- orthorhombic TiAuZnSi (space group Pmmm): hybrid DFT (HSE06) volume of the unit cell 60.90 Å³, number of atoms in the cell 4
- cubic Mn3Co8Si5 (space group Pm-3m): DFT (r2SCAN) unit cell volume (16 atoms) 172.6 Å³